DFT results

Calculations on Mg₃Y₃RhAgAu (P-6) with PET-MAD-S 1.6 (machine-learned potential) yield a unit cell volume (9 atoms) of 202.5 Å³.
With r2SCAN, we obtain for Cd4Mn8Se3S9 (P-4m2) a unit cell volume of 561.6 Å³ and a number of formula units Z of 1.
With PBEsol, we obtain for InGaAsSb (Ima2) a volume of the unit cell of 908.9 Å³, a number of atoms in the cell of 32 and a volume per atom of 28.40 Å³.
With rev-vdW-DF2, we obtain for H3PO4 (Cm) a volume of the unit cell (16 atoms) of 146.5 Å³ and a volume per atom of 9.156 Å³.